Simulation summary

| formula | method | remark | result |
|---|---|---|---|
| amorphous C81Si19 at 2.140 g/cm³ | r²SCAN+rVV10 | a learned potential made the glass; this method failed its lab check; its conductivities tend to be low | harmonic (Allen-Feldman) thermal conductivity at 100 K 0.386 W m⁻¹ K⁻¹; harmonic (Allen-Feldman) thermal conductivity at 150 K 0.628 W m⁻¹ K⁻¹; harmonic (Allen-Feldman) thermal conductivity at 200 K 0.827 W m⁻¹ K⁻¹; harmonic (Allen-Feldman) thermal conductivity at 250 K 0.984 W m⁻¹ K⁻¹; harmonic (Allen-Feldman) thermal conductivity at 400 K 1.28 W m⁻¹ K⁻¹; harmonic (Allen-Feldman) thermal conductivity at 500 K 1.38 W m⁻¹ K⁻¹ |
| amorphous (Al0.53La0.47)2O3 | r²SCAN+rVV10 | a learned potential made the glass; this method failed its lab check; its conductivities tend to be low | harmonic (Allen-Feldman) thermal conductivity at 600 K 0.909 W m⁻¹ K⁻¹ |
| amorphous C:H (49 at.% H, 1.513 g/cm3) | r²SCAN+rVV10 | a learned potential made the glass; this method failed its lab check; its conductivities tend to be low | harmonic (Allen-Feldman) thermal conductivity at 100 K 0.319 W m⁻¹ K⁻¹; harmonic (Allen-Feldman) thermal conductivity at 150 K 0.448 W m⁻¹ K⁻¹; harmonic (Allen-Feldman) thermal conductivity at 200 K 0.549 W m⁻¹ K⁻¹; harmonic (Allen-Feldman) thermal conductivity at 250 K 0.629 W m⁻¹ K⁻¹; harmonic (Allen-Feldman) thermal conductivity at 400 K 0.791 W m⁻¹ K⁻¹; harmonic (Allen-Feldman) thermal conductivity at 500 K 0.857 W m⁻¹ K⁻¹ |
| amorphous Hf70Y30 oxynitride with 40% N | r²SCAN+rVV10 | a learned potential made the glass; this method failed its lab check; its conductivities tend to be low | harmonic (Allen-Feldman) thermal conductivity at 600 K 0.905 W m⁻¹ K⁻¹ |